{"compound": "Y2TiMoO8", "space_group": "I-4", "method": "r2SCAN", "volume [Å³/atom]": 12}
{"compound": "C₁₁H₁₃N₂O₅PZn", "space_group": "P2₁", "method": "r²SCAN+rVV10", "volume [Å³/atom]": 10}